[r²SCAN] Hf2TaAlB8 [P6/mmm]: imaginary part of the interband dielectric function at 0.5 eV = 45, imaginary part of the interband dielectric function at 0.75 eV = 29, imaginary part of the interband dielectric function at 1 eV = 28, imaginary part of the interband dielectric function at 1.25 eV = 28, imaginary part of the interband dielectric function at 1.5 eV = 27, imaginary part of the interband dielectric function at 2 eV = 23
[GGA-PBEsol] rhombohedral V6Mo intermetallic [R-3]: electronic DOS in a window of about ±0.2 eV centered on the Fermi energy = 1.431 states/eV per atom, isotropic shear modulus μ (Hill approximation) = 51.95 GPa, isotropic Young's modulus in the Voigt–Reuss–Hill (VRH) scheme = 144.0 GPa, c11 = 270.2 GPa, c12 = 172.2 GPa, c13 = 181.3 GPa
[SOGGA] Y3Zr [Pm-3m]: minimum optical phonon frequency ω_min at the Γ point (imaginary modes negative) = 111.8 cm-1
[HSE06 + SOC] monoclinic antimony telluride [C2/m]: intrinsic thermopower at 300 K with a scattering rate proportional to the density of states = -61 μV/K, intrinsic thermopower at 600 K with a scattering rate proportional to the density of states = -26 μV/K, intrinsic thermopower at 900 K with a scattering rate proportional to the density of states = -56 μV/K